DFT results

## Zn2SSe [P63mc]
PET-OMat-S (machine-learned potential) results
unit cell volume (8 atoms): 175.1 Å³

## niobium vanadium silicide NbV₂Si₆ [No. 21]
DFT (PBEsol) results
unit cell volume: 236.7 Å³
number of formula units Z: 2

## Lu2PS [I41/amd]
DFT (r2SCAN) results
unit cell volume (16 atoms): 322.7 Å³

## PbSiCTe [No. 160]
r²SCAN+rVV10 results
unit cell volume (hexagonal axes): 319.2 Å³
number of formula units Z: 3
volume per atom: 26.60 Å³

## ZrGeTe₃ [No. 62]
DFT (r2SCAN) results
unit cell volume (20 atoms): 672.4 Å³
volume per atom: 33.62 Å³

## pyrochlore Ir₂Bi₂O₇
DFT (r2SCAN) results
unit cell volume: 1104 Å³
number of formula units Z: 8

## strontium copper telluride SrCu₂Te₂ [No. 62]
r²SCAN+rVV10 results
unit cell volume: 482.4 Å³
number of formula units Z: 4

## copper sulfide Cu₂S [No. 224]
r²SCAN+rVV10 results
unit cell volume: 116.6 Å³
number of atoms in the cell: 6
volume per atom: 19.44 Å³

## vanadium hafnium tantalum oxide VHfTaO₆ [No. 102]
DFT (r2SCAN) results
unit cell volume: 208.2 Å³
number of atoms in the cell: 18

## Ti₂NiZn intermetallic [No. 51]
DFT (r2SCAN) results
unit cell volume: 115.5 Å³
number of formula units Z: 2
volume per atom: 14.44 Å³

## gadolinium neodymium iron silicide GdNd₃Fe₃Si₈ [No. 25]
PBE+U results
unit cell volume: 271.8 Å³
number of atoms in the cell: 15

## TaTbSrBaO₆ [No. 216]
DFT (PBE) results
unit cell volume (Z = 4): 615.3 Å³

## hafnium titanium nitride HfTi₃N₄ [No. 12]
GFN1-xTB (tight binding) results
unit cell volume (16 atoms): 149.6 Å³

## PtCu₃Al₃ intermetallic [No. 160]
DFT (r2SCAN) results
unit cell volume (hexagonal axes, Z = 3): 286.4 Å³

## MgSiB₄ [No. 191]
PET-MAD-S 1.6 (machine-learned potential) results
unit cell volume (Z = 1): 53.27 Å³

## Ti10C9N [P4/m]
DFT (r2SCAN) results
unit cell volume (Z = 1): 201.2 Å³
volume per atom: 10.06 Å³